tetragonal Fe2ZrGe2 (I4/mmm, No. 139), double counting: fixed, bands: r2scan, kelvin: 600
functional: r2SCAN+DMFT at 600 K with a fixed double counting
relative DMFT spectral weight of the magnetic ions at the poorer gap edge (taken as 0 for no gap or a gap set by a wide band): 0.00 %

triclinic GaFe4Mn (P-1, No. 2)
functional: PBEsol+DMFT at 600 K with a fixed double counting
relative DMFT spectral weight of the magnetic ions at the poorer gap edge (taken as 0 for no gap or a gap set by a wide band): 0.00 %

rhombohedral PtNiMn2Sb2 (R3m, No. 160)
functional: PBEsol+DMFT at 600 K with a fixed double counting
relative DMFT spectral weight of the magnetic ions at the poorer gap edge (taken as 0 for no gap or a gap set by a wide band): 0.00 %

Sr3Ti2O6 (I4/mmm)
functional: PBEsol+DMFT at 600 K
relative DMFT spectral weight of the magnetic ions at the poorer gap edge (taken as 0 for no gap or a gap set by a wide band): 0.00 %

monoclinic Ti8Ni2CaNaN12 (C2/m, No. 12), u: 8.1, double counting: fixed, bands: r2scan, kelvin: 600
functional: r2SCAN+DMFT at 600 K with U = 8.1 eV and a fixed double counting
relative DMFT spectral weight of the magnetic ions at the poorer gap edge (taken as 0 for no gap or a gap set by a wide band): 0.00 %

tetragonal GaFe7 (I4/mmm, No. 139)
functional: r2SCAN+DMFT at 600 K with a fixed double counting
relative DMFT spectral weight of the magnetic ions at the poorer gap edge (taken as 0 for no gap or a gap set by a wide band): 0.00 %

TaMn (Pm-3m)
functional: PBEsol+DMFT at 600 K with a fixed double counting
relative DMFT spectral weight of the magnetic ions at the poorer gap edge (taken as 0 for no gap or a gap set by a wide band): 0.00 %

trigonal Zn2Ru6CrV3 (P-3m1, No. 164), double counting: fixed, bands: pbesol, kelvin: 600
functional: PBEsol+DMFT at 600 K with a fixed double counting
relative DMFT spectral weight of the magnetic ions at the poorer gap edge (taken as 0 for no gap or a gap set by a wide band): 0.00 %

orthorhombic RhMo5Nb6 (Immm, No. 71), u: 4.5, double counting: fixed, kelvin: 600
functional: PBEsol+DMFT at 600 K with U = 4.5 eV and a fixed double counting
relative DMFT spectral weight of the magnetic ions at the poorer gap edge (taken as 0 for no gap or a gap set by a wide band): 0.00 %

monoclinic RuNiLaSrO6 (Pc, No. 7)
functional: PBEsol+DMFT at 600 K
relative DMFT spectral weight of the magnetic ions at the poorer gap edge (taken as 0 for no gap or a gap set by a wide band): 42 %

tetragonal tungsten bronze Nb5Sr3O15
functional: PBEsol+DMFT at 600 K
relative DMFT spectral weight of the magnetic ions at the poorer gap edge (taken as 0 for no gap or a gap set by a wide band): 0.00 %

tetragonal Pd5Co3 (P4/mmm, No. 123)
functional: PBEsol+DMFT at 600 K with a fixed double counting
relative DMFT spectral weight of the magnetic ions at the poorer gap edge (taken as 0 for no gap or a gap set by a wide band): 0.00 %
site-averaged persistent magnetic moment μ_Co in DMFT: 1.60 Bohr magnetons